Computed values

clinocervantite (antimony(III,V) oxide) by r2SCAN shifted to the HSE06 gap -> refractive index at 589 nm (along b) 2.13, refractive index at 589 nm (at 43° from a) 2.20, refractive index at 589 nm (at 29° from c) 2.27; vs experimental value: SbO2 (phase not stated): refractive index 2 (at 589 nm, 298 K)
CuCo2Al3 (P4/mmm, #123) by GGA-PBEsol -> lowest optical phonon at the zone centre (negative if imaginary) 136.8 cm⁻¹
RbBa2PtO4 (I4/mmm) by r2SCAN meta-GGA -> volume 18.3 Å³/atom
KEu2I5 (P21/c) by r2SCAN+rVV10 -> volume 38.5 Å³/atom
HfZr3CN3 (Pm-3m, #221) by r2SCAN meta-GGA -> wavelength (dip in reflectance) 440 nm, reflectance (dip in reflectance) 12 %
Mg3PdPt2In3 (P-62m, #189) by r2SCAN meta-GGA -> interband ε2 (3 eV) 7.8, interband ε2 (5 eV) 5.5
AgCuSb2Se4 (C2, #5), at a temperature of 300 K by r2SCAN+rVV10 -> lattice thermal conductivity (a) 0.72 W/(m K), lattice thermal conductivity (b) 0.52 W/(m K), lattice thermal conductivity (c) 0.86 W/(m K)
Ba3Bi2O6 (P-1, #2) by r2SCAN meta-GGA -> energy above hull 0.0 meV/atom, cohesive energy 4.74 eV/atom, density 6.66 g/cm³, formation energy with spin-orbit coupling -2.163 eV/atom
C12H16ClN5O2S (P-1) by r2SCAN+rVV10 -> mean Bader basin volume (C) 9.4 Å³, mean Bader basin volume (H) 5.6 Å³, mean Bader basin volume (O) 17.2 Å³, mean Bader basin volume (N) 13.8 Å³, mean Bader basin volume (S) 16.9 Å³, mean Bader basin volume (Cl) 34.1 Å³
Li2BaSiTe4 (I-42m) by AMSET without the carriers' screening of phonons (r2SCAN's bands fitted to HSE06's, with spin-orbit coupling) -> share of polar phonons in the pure crystal's scattering of electrons at 900 K 98 %, ratio of the best axis's peak power factor with electrons at 900 K by AMSET to the worst axis's at that doping 1.2, peak power factor with electrons at 900 K by AMSET along the best axis 5.2 μW/(cm K²), conductivity with 10¹⁹ electrons per cm³ at 900 K by AMSET 26 S/cm, mobility with 10¹⁹ electrons per cm³ at 900 K by AMSET 16 cm²/(V s)
Y4Ni4Ga (C2/m, #12) by r2SCAN meta-GGA -> bulk modulus 89 GPa
ordered K0.5Na0.5TlCl2 (P2/m, #10) by r2SCAN+SOC -> valence spin splitting 0.00 meV, valence spin splitting coefficient α 0.00 eV Å, conduction spin splitting 0.00 meV, conduction spin splitting coefficient α 0.00 eV Å
Cd5SSeTe3 (R3m), +1.6% uniaxial strain along [0001] by HSE06 hybrid DFT -> lattice constant a 4.464 Å, lattice constant c 55.93 Å, density 5.450 g/cm³, mean distance to the nearest neighbour 2.705 Å, shortest distance from Se to its first shell of neighbours 2.669 Å, longest distance from Se to its first shell of neighbours 2.712 Å
SrFe(SeO4)2 (P-1, #2) by r2SCAN+U -> site moments (Fe) 3.51 μB
Hf4Si2CN (P-3m1, #164) by MACE-MPA-0 (machine-learned potential) -> volume 15.3 Å³/atom
PtCu3 (Pmm2, #25) by revTPSS -> density of states within about 0.2 eV of the Fermi level 0.355 states/eV per atom